Simulation summary

Within PBE+D3(BJ), ZrSeS [P3m1] is found to have a cell volume of 140.7 Å³, a number of formula units Z of 2 and a volume per atom of 23.44 Å³.

Within r2SCAN meta-GGA, In5AlN6 [P3m1] is found to have a cell volume of 177.1 Å³ and a number of formula units Z of 1.

Within GGA-PBE, Na2LiCuSe2 [Ibam] is found to have a cell volume (24 atoms) of 472.8 Å³.

Cs4As3 [Cmcm] was studied in r2SCAN+rVV10, where its cell volume (Z = 4) equals 1118 Å³ and its volume per atom equals 39.94 Å³.

Within rev-vdW-DF2, ZnPb2HfO5 [P3m1] is found to have a cell volume (9 atoms) of 143.5 Å³.

Within MACE-MPA-0 (machine-learned potential), SrCaAuAsO6 [Cm] is found to have a cell volume (20 atoms) of 267.5 Å³ and a volume per atom of 13.38 Å³.

Ga3B3P2Sb4 [Cm] was studied in PET-OMAD-S (machine-learned potential), where its cell volume (Z = 2) equals 473.3 Å³.

Within r2SCAN meta-GGA, Mn4Zn [I4/m] is found to have a cell volume (10 atoms) of 144.9 Å³.

Within MACE-MPA-0 (machine-learned potential), ferroelectric LiNbO3 [R3c] is found to have a cell volume (hexagonal axes, 30 atoms) of 335.4 Å³ and a volume per atom of 11.18 Å³.

Within GGA-PBEsol, CuGa2PSe2 [I-4m2] is found to have a cell volume (12 atoms) of 252.1 Å³.

β1-NiZn [P4/mmm] was studied in LAK, where its cell volume (2 atoms) equals 24.47 Å³.

Ba2ZrSnO6 [Fm-3m] was studied in GGA-PBEsol, where its cell volume equals 579.1 Å³ and its number of formula units Z equals 4.

Within PET-MAD-S 1.6 (machine-learned potential), Cs4ClBr3 [Cmmm] is found to have a cell volume of 625.5 Å³ and a number of formula units Z of 2.

Within TM, RbVI6 [C2/m] is found to have a cell volume of 649.1 Å³ and a number of formula units Z of 2.

Within PET-OMat-S (machine-learned potential), PdSnS [Pca21] is found to have a cell volume of 239.4 Å³, a number of formula units Z of 4 and a volume per atom of 19.95 Å³.

Within r2SCAN meta-GGA, Sr3LaAl3TaO12 [Amm2] is found to have a cell volume of 459.2 Å³, a number of atoms in the cell of 40 and a volume per atom of 11.48 Å³.

MoCu2 [I4/mmm] was studied in HSE06 hybrid DFT, where its cell volume (Z = 2) equals 78.16 Å³ and its volume per atom equals 13.03 Å³.

Cs2NaAgF6 [Fm-3m] was studied in DFT-LDA, where its cell volume (40 atoms) equals 637.3 Å³.

ZnCdTe2 [R3m] was studied in MACE-MPA-0 (machine-learned potential), where its cell volume (hexagonal axes) equals 797.3 Å³, its number of atoms in the cell equals 24 and its volume per atom equals 33.22 Å³.

PbSn2Se3 [Immm] was studied in r2SCAN meta-GGA, where its cell volume (Z = 2) equals 335.6 Å³ and its volume per atom equals 27.96 Å³.

Ag3O2 [R-3m] was studied in GGA-PBEsol, where its cell volume (hexagonal axes) equals 239.5 Å³ and its number of formula units Z equals 3.

CsCl-type RhIn [Pm-3m] was studied in GGA-PBEsol, where its cell volume equals 32.47 Å³ and its number of atoms in the cell equals 2.

Within GGA-PBEsol, TaZr2SiGe [Pmc21] is found to have a cell volume of 351.5 Å³, a number of formula units Z of 4 and a volume per atom of 17.58 Å³.

β-tin Ge [I41/amd] was studied in GGA-PBE, where its cell volume equals 76.99 Å³ and its number of atoms in the cell equals 4.